BaAc₂Tl₃ (space group P4/mmm)
functional: DFT-r2SCAN
energy above the ground-state hull: 23 meV per atom
atomization energy per atom: 3.05 eV atom⁻¹
total density of states (TDOS) at EF: 0.74 per eV per atom
bare electronic specific heat coefficient γ: 10.56 mJ/(mol K²)
ρ_calc: 9.15 g/cm^3
formation energy per atom including spin-orbit coupling: -0.546 eV atom⁻¹